According to derived from HSE06, and from the study of self-trapping (r2SCAN, with the carrier's self-interaction removed), with any spin-orbit correction, sodium hexafluorobismuthate (R-3, #148) has a calculated self-trapped electron level above the VBM (any SOC correction included in the gap) of 3.33 eV.